Calculated properties

orthorhombic CaYRh₂Zn(001) slab (space group Imm2), outermost layer Ca, subsurface Rh₂Zn and, on the other side, outermost layer Y, subsurface Rh₂Zn
functional: r²SCAN
mean surface energy: 1.09 J/m²
mean tensile surface stress averaged over directions: 2.0 N/m

cubic YBi₁₂O₂₀(111) slab (space group I23), outermost layer O (out of Bi₃O₇), subsurface 3 O and, on the other side, outermost layer Bi₃O₆ (out of Bi₃O₇), subsurface 3 O
functional: r²SCAN
mean surface energy: 0.35 J/m²

cubic LiMgAuSn(100) slab (space group F-43m), outermost layer a half-occupied layer of MgSn, subsurface LiAu
functional: r²SCAN
mean surface energy: 0.57 J/m²
mean tensile surface stress averaged over directions: 1.6 N/m

TiNb5C5 (space group C2/m), (001) surface, ending in NbC over NbC and TiC and, on the other side, ending in Nb over NbC
functional: r²SCAN
mean surface energy: 2.68 J/m²
mean tensile surface stress averaged over directions: 1.6 N/m

wilkmanite (Ni₃Se₄) (space group C2/m), (20-1) surface, outermost layer Se, subsurface Ni and, on the other side, outermost layer Ni, subsurface Se
functional: r²SCAN
mean surface energy: 0.54 J/m²
mean tensile surface stress averaged over directions: 2.1 N/m

orthorhombic YFe₆Ga₆(101) slab (space group Immm), outermost layer a half-occupied layer of Ga, subsurface Ga and 4 Fe and, on the other side, outermost layer a half-occupied layer of Ga, subsurface YFe₂Ga₂
functional: r²SCAN
mean surface energy: 1.71 J/m²
mean tensile surface stress averaged over directions: 0.4 N/m

rhombohedral Sc₈C₄N(01-12) slab (space group R-3m), outermost layer 2 Sc, subsurface C₂N and, on the other side, outermost layer Sc, subsurface Sc₂C₂
functional: r²SCAN
mean surface energy: 1.18 J/m²
mean tensile surface stress averaged over directions: 1.7 N/m

La2Ni5B4 (space group C2/m), (001) surface, ending in Ni over La and, on the other side, ending in La over B
functional: r²SCAN
mean surface energy: 1.34 J/m²
mean tensile surface stress averaged over directions: 1.8 N/m

NiCu (space group P63/mmc), (0001) surface, ending in Ni over Cu and, on the other side, ending in Cu over Ni
functional: r²SCAN
mean surface energy: 1.84 J/m²
mean tensile surface stress averaged over directions: 2.1 N/m

RuIn3 (space group P42/mnm), (111) surface, ending in 2 In over Ru and, on the other side, ending in In over 2 In
functional: r²SCAN
mean surface energy: 1.07 J/m²
mean tensile surface stress averaged over directions: 1.4 N/m

tetragonal Cu₂GaBSe₄(101) slab (space group I-4), outermost layer Cu, subsurface Se and, on the other side, outermost layer Se, subsurface B, Se and Ga
functional: r²SCAN
mean surface energy: 0.39 J/m²
mean tensile surface stress averaged over directions: 0.2 N/m

hexagonal Y₃Mg₃RhPtCu(10-10) slab (space group P-6), outermost layer a half-occupied layer of Mg, subsurface YMgCu, Mg and Rh and, on the other side, outermost layer a half-occupied layer of Mg, subsurface Pt
functional: r²SCAN
mean surface energy: 1.16 J/m²
mean tensile surface stress averaged over directions: 0.7 N/m

orthorhombic CaLa₃Au₂(011) slab (space group Pmc2₁), outermost layer La, subsurface La, Au and La and, on the other side, outermost layer Au, subsurface La
functional: r²SCAN
mean surface energy: 0.89 J/m²
mean tensile surface stress averaged over directions: 1.3 N/m

A-site-ordered perovskite CaCu₃Mn₄O₁₂(310) slab, outermost layer O, subsurface 2 Mn (out of Cu₂Mn₂) and O and, on the other side, outermost layer 2 Cu (out of Cu₂Mn₂), subsurface 3 O
functional: r²SCAN
mean surface energy: 1.55 J/m²
mean tensile surface stress averaged over directions: 1.0 N/m

hexagonal GdAgGe(11-21) slab (space group P-62m), outermost layer AgGe, subsurface Gd and, on the other side, outermost layer 2 Ge, subsurface 2 Gd
functional: r²SCAN
mean surface energy: 1.18 J/m²
mean tensile surface stress averaged over directions: 0.9 N/m

tetragonal Pt₈In₂As(100) slab (space group P4/mmm), outermost layer Pt₅As, subsurface Pt₃In₂ and, on the other side, outermost layer Pt₃In₂, subsurface Pt₅As
functional: r²SCAN
mean surface energy: 1.68 J/m²
mean tensile surface stress averaged over directions: 1.9 N/m

TaW8Mo3 (space group C2/m), (100) surface, ending in half a plane of TaMo over WMo
functional: r²SCAN
mean surface energy: 3.78 J/m²
mean tensile surface stress averaged over directions: 3.6 N/m

tetragonal SrAg₂GeSi(001) slab (space group I4mm), outermost layer a half-occupied layer of Ge, subsurface Sr and, on the other side, outermost layer a half-occupied layer of Ge, subsurface 2 Ag
functional: r²SCAN
mean surface energy: 1.12 J/m²
mean tensile surface stress averaged over directions: 0.0 N/m

tetragonal Mn₃Co(001) slab (space group I4/mmm), outermost layer 2 Mn, subsurface Co and, on the other side, outermost layer Co, subsurface Mn
functional: r²SCAN
mean surface energy: 1.94 J/m²
mean tensile surface stress averaged over directions: 1.4 N/m

monoclinic La₂AgF₈(110) slab (space group C2/m), outermost layer F, subsurface Ag and, on the other side, outermost layer F, subsurface LaF
functional: r²SCAN
mean surface energy: 0.52 J/m²
empty surface states below conduction bottom: 0.70 eV
mean tensile surface stress averaged over directions: 0.2 N/m

monoclinic Ag₃PdF₇(110) slab (space group Cm), outermost layer Ag, subsurface F and, on the other side, outermost layer F, subsurface Ag, F and F
functional: r²SCAN
mean surface energy: 0.36 J/m²
filled surface states above valence top: 0.25 eV
mean tensile surface stress averaged over directions: -0.1 N/m

hexagonal Sc₃IrGa₃Si₂(0001) slab (space group P-62m), outermost layer Sc₃Ir, subsurface Ga₃Si₂ and, on the other side, outermost layer Ga₃Si₂, subsurface Sc₃Ir
functional: r²SCAN
mean surface energy: 2.08 J/m²
mean tensile surface stress averaged over directions: 1.8 N/m

orthorhombic Ga₂VO₄(001) slab (space group Imma), outermost layer 2 O, subsurface 2 V and, on the other side, outermost layer Ga, subsurface Ga₂O₄
functional: r²SCAN
mean surface energy: 0.96 J/m²
mean tensile surface stress averaged over directions: 1.3 N/m

tetragonal Ca₂AuGa₇(100) slab (space group P4mm), outermost layer CaAuGa₃, subsurface CaGa₄ and, on the other side, outermost layer CaGa₄, subsurface CaAuGa₃
functional: r²SCAN
mean surface energy: 0.86 J/m²
mean tensile surface stress averaged over directions: 2.0 N/m